Cu2As2SeS (Pmc21), 1/1 SL | MACE-MPA-0 (machine-learned potential) | bulk modulus: 55 GPa
ZrCu2Sr2S5 (C2/m) | r²SCAN | vibrational free energy (50 K): 33 meV/atom | vibrational free energy (100 K): 29 meV/atom | vibrational free energy (200 K): 10 meV/atom | vibrational free energy (298 K): -19 meV/atom | vibrational free energy (600 K): -152 meV/atom | vibrational free energy (1000 K): -387 meV/atom
I4/mmm molybdenum disilicide (001) on a R-3m barium hexafluorosilicate (10-10) substrate | r2SCAN+rVV10 with HSE06 band edges (remark: this method failed a lab check: a barrier's change between two metals on one substrate) | electron barrier: 3.46 eV | hole barrier: 6.86 eV
MnGaB (C2/m) | r²SCAN | density: 6.18 g/cm³ | energy above competing phases: 99 meV/atom | cohesive energy: 4.30 eV/atom | states at Fermi level: 0.34 per eV per atom
Mg4CaSi2 (P42/mnm) | r²SCAN | quadrupole coupling size (Mg): 3.62 MHz | highest NQR line (Mg): 0.968 MHz | field gradient Vzz (Si): -1.75 ×10²¹ V/m² | field gradient's asymmetry (Si): 0.83
Mo7Ni (Im-3m) | PET-OMat-S (machine-learned potential) (remark: without LO-TO splitting) | highest zone-center phonon frequency: 262 cm-1
K2SnI2Br2 (C2/m) | r2SCAN+rVV10 | mean electron effective mass: 0.56 m_e
CuPt4La (P-6m2) | r²SCAN | elastic constant (C11): 264 GPa | elastic constant (C12): 134 GPa | elastic constant (C13): 138 GPa | elastic constant (C33): 268 GPa | elastic constant (C44): 52.9 GPa
WTi4C5 (R-3m) | r²SCAN | wavelength (dip in reflectance): 630 nm | reflectance (dip in reflectance): 40 %
Zn2Si2SbAs3 (C2), electrons | r2SCAN+SOC | highest power factor over relaxation time (with a coefficient of at least 100 microvolt per K, 300 K): 4.4 ×10¹⁰ W/(m K² s) | highest power factor over relaxation time (with a coefficient of at least 100 microvolt per K, 600 K): 48 ×10¹⁰ W/(m K² s)
Al5MnY (P4/mmm) | r2SCAN+SOC | orbital moments (spins along c, Y): -0.003 μB | orbital moments (spins along a, Y): -0.001 μB
RbTl3(SeO4)2 (P-3m1) | HSE | theoretical least direct gap: 4.54 eV | theoretical band gap with spin-orbit coupling: 4.36 eV | theoretical least direct gap with spin-orbit coupling: 4.38 eV
CdBaSbI (R-3m) | r2SCAN+rVV10 | volume: 38.6 Å³/atom
Ir3VHf4 (I4/mmm) | r²SCAN | shear modulus: 65.6 GPa | Young's modulus: 177 GPa | Poisson ratio: 0.35 | density: 16.1 g/cm³ | hydrostatic bulk modulus: 190 GPa | universal anisotropy index: 0.36
MoCdTeO6 (P-421m) | r2SCAN+rVV10 | electron density of states mass: 5.5 m_e | effective density of conduction states at 300 K: 3.3e+20 per cm³ | distance to the next conduction band: 0.00 eV | hole mass: 3.8 m_e | hole density of states mass: 13 m_e | effective density of valence states at 300 K: 1.2e+21 per cm³
AgCaGe2 (Pnma) | r²SCAN | resistivity times mean free path along worst axis: 61.1 ×10⁻¹⁶ Ω m²
TiTaAlC (P-6m2) | HSE12s (remark: doubtful: it includes the strain energy of another functional's geometry) | energy relative to the P63mc structure: -0.89 meV/atom
(110)-oriented Ta4C3N surface (Pm-3m), terminated by half a layer of Ta2C2, with Ta2CN beneath | r²SCAN | surface energy: 2.24 J/m2
amorphous HfO2, interstitial Al, mean over sites | HSE (remark: this method missed its lab check; a learned potential made the glass) | vertical level above valence band (charge +1 to +2): 2.42 eV | vertical level below conduction band (charge +1 to +2): 3.18 eV
(120)-oriented B4As3P surface (Pmn21) | r²SCAN | surface energy: 1.40 J/m2
orthorhombic Ca2Si (Pnma), B on Si's site, in the growth that favours it most | r2SCAN with HSE06 band edges | formation energy with Fermi level at valence band top (charge +1): 2.06 eV | formation energy with Fermi level at valence band top (charge 0): 1.76 eV | formation energy with Fermi level at valence band top (charge -1): 2.17 eV
KPuS2O8 (P-1) | r2SCAN+U | volume: 13.2 Å³/atom
AlInCu2S4 (I-4), In vacancy, in the growth limit that most favours this defect | r2SCAN with HSE06 band edges (remark: further charges may be stable) | formation energy with Fermi level at valence band top (charge -3): 5.56 eV
Mo7V3 (C2/m) | r²SCAN | colour CIELAB (L*): 81 | colour CIELAB (a*): -1 | colour CIELAB (b*): 2 | colour CIELAB (C*): 2